[revTPSS] CoAl2 (Fd-3m): magnetic moment = 0.00 μB/formula unit
[mBJ] pyrophanite (MnTiO3) (remark: not the ground state): magnetic moment = 5.0 μB per formula unit
[r2SCAN] Ta6Fe7 (R3m): net magnetic moment = 2.39 μB/formula unit
[PBE0] Cr2OSBr2 (Pmmn) (remark: another spin order may be lower): total spin moment per formula unit = 6.0 μB
[r2SCAN] WAlGe (P3212): total magnetic moment = 0.00 μB/formula unit
[r2SCAN] Ti2NiBe3 (R-3m): net magnetic moment = 2.03 μB per formula unit
[r2SCAN] Sc2NiAs (Amm2): total spin moment per formula unit = 0.00 μB
[r2SCAN] Cu3Ni4ZrO12 (Im-3): net moment = 5.0 μB/formula unit
[r2SCAN+rVV10] LiSn3Se4 (I4/mmm): total magnetic moment = 0.00 μB per formula unit
[r2SCAN] CuScS2 (P3m1): total magnetic moment per formula unit = 0.00 μB
[PBEsol] Co3Zn2O8 (P63mc) (remark: other calculations of this phase find no net moment): total spin moment per formula unit = 3.00 μB
[r2SCAN] Mn15Ni16Ag (Fm-3m): total spin moment = 72.19 μB per formula unit
[LDA] Sc2MnRu3Si4 (C222) (remark: another spin order may be lower): total spin moment per formula unit = 2.17 μB
[r2SCAN] Mn3Ni6InGa2 (P-3m1) (remark: another spin order may be lower): net moment = 14.57 μB/formula unit
[r2SCAN+U] Mn4Fe6O15 (C2/c): magnetic moment = 0.00 μB/formula unit
[r2SCAN] CdO (Fm-3m): magnetic moment per formula unit = 0.00 μB